{"formula": "Ru3IrAs12", "sg": "R-3", "xc": "r2SCAN meta-GGA", "total magnetization per formula unit [Bohr magnetons]": 0.00}
{"formula": "Mn2InGa", "sg": "#123", "xc": "HSE06 hybrid DFT", "remark": "another spin order may be lower", "magnetic moment per formula unit [μB]": 8.43}